When Pd7InS2 (space group I4/mmm) is calculated with DFT-r2SCAN, the Re(ε) at 633 nm is -4.3 and the imaginary dielectric function ε_2(633 nm) is 18.
When Be(Al)-v(Al) in wurtzite AlN is calculated with DFT-HSE06 (remark: Be_Al–v_Al can rearrange into a lower defect; another spin is within 0.1 eV), the net magnetic moment of the defect with charge 0 is 0 μB, the net magnetic moment of the defect with charge -1 is 1 μB and the net magnetic moment of the defect with charge -2 is 0 μB.
We ran DFT-r2SCAN on Ti4SnSe8 (space group R-3m) (remark: metallic, and in good metals electrons carry most of the heat) and found that its ratio of bulk modulus to shear modulus is 1.41, its compressional wave velocity is 3.88 km/s, its transverse sound velocity is 2.34 km/s, its v_m is 2.59 km/s, its characteristic Debye temperature Θ is 266 K and its κ_ph,min is 0.57 W/(m K).
When Li5MgZnAs3 (space group P3m1) is calculated with DFT-r2SCAN, the ΔH_f is -0.77 eV/atom.
We ran DFT-r2SCAN on BaHfF6 (space group R-3) and found that its bulk modulus B is 42 GPa.
We ran DFT-PBEsol on Sc2Hf2O5Se2 (space group I4/mmm) and found that its harmonic average of the effective mass of holes over crystal directions is 0.478 m_0, its Voigt–Reuss–Hill shear modulus is 51.10 GPa, its E_VRH is 136.1 GPa, its second-order elastic constant C11 is 222.6 GPa and its second-order elastic constant C12 is 67.49 GPa.
We ran DFT-r2SCAN on amorphous SiSrON (35.8 at.% Si, 2.3 at.% Sr, 37.7 at.% O and 24.1 at.% N) (remark: a learned potential made the glass) and found that its ε_s is 6.050.
We ran DFT-PBEsol on the point defect N(O) (next to 1 Fe) in K2NaFeO3 (space group Cmme) (1-in-12 replacement) and found that its total magnetic moment per cell is 1 μB and its largest single-site spin moment (m_max) is 3.354 μB.
When C16H22CuN4O10 (space group P-1) is calculated with r2SCAN+rVV10, the zz component of the Cu electric-field-gradient tensor in its principal axis system is -11.0 ×10²¹ V/m², the electric field gradient asymmetry η at the copper nucleus is 0.20, the magnitude of C_Q(Cu) is 58.7 MHz and the highest ν_NQR(Cu) is 29.5 MHz.
When C8H16N4S2 (space group C2/c) is calculated with r2SCAN+rVV10, the hull distance is 175 meV atom⁻¹, the cohesion energy is 4.25 eV/atom and the ρ is 1.42 g/cm³.
When Sr2VWO6 (space group Fm-3m) is calculated with DFT-PBEsol (remark: not the ground state), the magnetic moment is 0.08 Bohr magnetons per atom.
We ran r2SCAN+rVV10 on VPS4 (space group C2/m) and found that its volume per atom is 20.6 Å³/atom.
We ran DFT-r2SCAN on YVMnGe2 (space group I-4m2) and found that its Ge 4s orbital occupancy per atom is 1.4, its E_F-referenced center of mass of the occupied Ge 4s partial DOS is -9.32 eV, its Ge 4p orbital occupancy per atom is 3.2 and its E_F-referenced center of mass of the occupied Ge 4p partial DOS is -3.20 eV.
When Ba6SrMg5 (space group Immm) is calculated with DFT-r2SCAN, the C11 is 31.8 GPa, the C12 is 11.6 GPa, the C13 is 2.2 GPa, the C22 is 18.5 GPa, the C23 is 13.3 GPa and the C33 is 28.8 GPa.
When palmierite-type Sr3V2O8 is calculated with r2SCAN, on the structure from r2SCANh, of the electrons alone, at long wavelengths, the r2SCAN refractive index is 1.893 and the birefringence Δn (r2SCAN) is 0.013.
When BaFe2(PO4)2 (space group P1) is calculated with r2SCAN+U, the ω_max is 1170 cm^-1, the highest long-wavelength LO phonon frequency ω_LO is 1169 cm^-1, the mean vibrational frequency is 441 cm^-1, the first-moment Debye temperature is 846 K, the maximum phonon gap width Δω_max is 297 cm^-1 and the E_ZPE is 82.0 meV atom⁻¹.
When VO2 (space group C2/m) is calculated with GW (G0W0 from r2SCAN), the calculated direct gap E_g^dir is 1.09 eV, the calculated E_gap with SO coupling is 0.64 eV, the energy separation between the spin-up and spin-down valence band maxima is 2.73 eV, the CBM splitting between the two spin channels is 0.48 eV, the QP weight at the VBM is 0.65 and the QP renormalization factor Z_CBM is 0.65. Experimentally, VO2 (monoclinic) has a band gap of 0.7 eV (semiconducting phase below 68 C).
We ran DFT-HSE06 on RbAlF4 (space group I4/mcm) and found that its calculated direct gap E_g^dir is 9.41 eV and its calculated E_gap with SO coupling is 9.37 eV.
When the Ba3SnO (111)/WC (11-20) interface, coincidence cell 2 is calculated with r2SCAN+rVV10, the ideal work of separation is 2.22 J m-2, the closest atomic contact across the interface is 2.32 Å and the ΔΦ (Ba3SnO relative to WC) is -2.21 eV.
We ran DFT-r2SCAN on YNi4P2 (space group P42/mnm) and found that its magnetic moment is 0.00 Bohr magnetons per atom.
We ran DFT-r2SCAN on HfZr2Pd4Sb4 (space group I-42m) (T = 600 K) and found that its phonon frequency below which 50% of the heat is carried for a grain size of 100 nm is 52 cm^-1 and its phonon frequency below which 90% of the heat is carried for a grain size of 100 nm is 120 cm^-1.
When Na2La2SbCl5 (space group I4/mmm) is calculated with evGW@r2SCAN, the calculated E_g is 0.61 eV.
We ran r2SCAN with HSE06 band edges on the point defect F(O) in Zr3O3N2 (space group Cm) (Wyckoff position 2a at (0.9, 0, 0.55), chemical potentials most favourable to the defect) (remark: further charges may be stable) and found that its defect formation energy at the valence band maximum (q = +1) is -2.36 eV and its defect formation energy at the valence band maximum (q = 0) is 1.48 eV.
We ran r2SCAN+rVV10 on hexagonal CsMgPO4·6H2O and found that its hull distance is 0.0 meV atom⁻¹, its cohesion energy is 4.07 eV/atom and its ρ is 2.48 g/cm³. In the lab, CsMgPO4(H2O)6 (phase not stated) shows a density of 2.43 g/cm³ (298.55 K).
When NdGa2Al2 (space group I4/mmm) is calculated with DFT-r2SCAN, the ω_max is 303 cm^-1, the mean vibrational frequency is 172 cm^-1, the first-moment Debye temperature is 331 K, the maximum phonon gap width Δω_max is 0 cm^-1, the E_ZPE is 32.0 meV atom⁻¹ and the c_v at 298 K is 0.345 J g⁻¹ K⁻¹.
We ran r2SCAN+rVV10 on the Ba3SiO5 (112)/Gd2O3 (110) interface and found that its ideal work of separation is 1.19 J m-2, its closest atomic contact across the interface is 2.27 Å and its interface dipole barrier is -1.21 eV.
We ran DFT-r2SCAN on Cu9Au2Zn (space group P4/mmm) and found that its Cu 3d orbital occupancy per atom is 9.8, its E_F-referenced center of mass of the occupied Cu 3d partial DOS is -2.90 eV, its Au 5d orbital occupancy per atom is 9.7, its E_F-referenced center of mass of the occupied Au 5d partial DOS is -5.25 eV, its Zn 3d orbital occupancy per atom is 10 and its E_F-referenced center of mass of the occupied Zn 3d partial DOS is -7.70 eV.
When a Mo5Si3 (101) contact on trigonal GeO2 (10-10), coincidence cell 3 is calculated with r2SCAN+rVV10 with HSE06 band edges (remark: this method failed a lab check: a barrier's change between two metals on one substrate), the Φ_Bn is 0.995 eV and the Φ_Bp is 4.44 eV.
When Au4Al3 (space group Immm) (on the lattice of Pd4Al3) is calculated with DFT-r2SCAN, the average nearest-neighbor distance is 2.609 Å and the mean distance between the gold site and the 12 closest atoms is 2.772 Å.
When Cu3SbTe4 (space group I-42m) is calculated with r2SCAN+rVV10, the density of states at the Fermi energy is 0.25 per eV per atom.
We ran r2SCAN + SOC on Ca2Co(CN)2 (space group Ibam) and found that its Co orbital magnetic moment (spin quantization axis along c) is 0.005 μB and its μ_orb of Co (spins ∥ b) is 0.002 μB.
When Sn(100) on NaF(110) (rock salt structure) is calculated with r2SCAN+rVV10 (remark: this method failed a lab check: a work of adhesion's change between two substrates), the ideal work of separation is 0.35 J m-2, the work of adhesion (capped at twice the metal surface energy) is 0.35 J m-2 and the contact angle is 114 deg.